Zn$_2$SnTe$_4$ in P-42m by r²SCAN+rVV10 -> G 20.5 GPa, E 52.0 GPa, Poisson's ratio σ 0.27, ρ 5.73 g cm⁻³, K 37.1 GPa, universal anisotropy index (5G_V/G$_R$ + K$_V$/K$_R$ − 6) 0.90
Y$_3$Rh$_2$Pd in P4/mmm by r2SCAN meta-GGA -> G 31.4 GPa, E 86.1 GPa, Poisson's ratio σ 0.37, ρ 7.85 g cm⁻³, K 109 GPa, universal anisotropy index (5G_V/G$_R$ + K$_V$/K$_R$ − 6) 0.27
TaNbSi2As2 in P4mm by r2SCAN meta-GGA -> G 106 GPa, E 262 GPa, Poisson's ratio σ 0.23, ρ 8.23 g cm⁻³, K 164 GPa, universal anisotropy index (5G_V/G$_R$ + K$_V$/K$_R$ − 6) 0.21
YAgHg$_2$F$_8$ in I-4m2 by r2SCAN meta-GGA -> G 20 GPa, E 56 GPa